First-principles data

| Compound | Symmetry | Functional | Result |
|---|---|---|---|
| Zr3Os3GeP2 | P-62m | DFT-r2SCAN | conventional cell volume 142.1 Å³; number of formula units Z 1; volume per atom 15.79 Å³ |
| Ge6 Sn1 Te8 | #148 | r2SCAN+rVV10 | conventional cell volume (hexagonal axes, Z = 3) 1392 Å³ |
| KLi2LaBi2 | P-3m1 | DFT-PBEsol | conventional cell volume (Z = 1) 178.1 Å³; volume per atom 29.68 Å³ |
| Hf3AgGa2 | P4/mmm | DFT-r2SCAN | conventional cell volume (Z = 1) 110.2 Å³ |